Computed values

According to DFT (PBEsol), FeCoNiGa in I-4m2 has a density of states within about 0.4 eV of the Fermi level of 0.724 states/eV per atom, a spin polarisation near the Fermi level of -43.98 % and a largest spin moment on one atom of 2.684 μB.
According to vdW-DF-C09, scandium monoselenide (ScSe) in P63/mmc has a density of states within about 0.4 eV of the Fermi level of 0.695 states/eV per atom.
According to HSE06 hybrid DFT, a nickel substitutional on copper in AlCu4Hf in F-43m (1 in every 16 substituted) has a density of states within about 0.4 eV of the Fermi level of 0.322 states/eV per atom.
At the TM level, a neutral vacant hafnium site (next to 6 Hf, 4 Ni and 5 Si) in NiPdHf3Si3 in Amm2 (48-atom supercell) shows a density of states within about 0.4 eV of the Fermi level of 0.453 states/eV per atom.
According to HSE06 hybrid DFT, V3Ti in P4/nmm has a density of states within about 0.4 eV of the Fermi level of 1.183 states/eV per atom.
At the HSE06 hybrid DFT level, a neutral Sn vacancy in U2Ir2Sn in P4/mbm (30-atom cell) shows a density of states within about 0.4 eV of the Fermi level of 0.542 states/eV per atom, a spin polarisation near the Fermi level of 17.01 % and a largest spin moment on one atom of 1.880 μB.
According to HSE06 hybrid DFT, Al7Rh2Ru5 in P2/m has a density of states within about 0.4 eV of the Fermi level of 0.396 states/eV per atom.
According to MS-PBEl, Sn substituting for Al in L12 TiAl3 in Pm-3m (1 in 24) has a density of states within about 0.4 eV of the Fermi level of 0.545 states/eV per atom.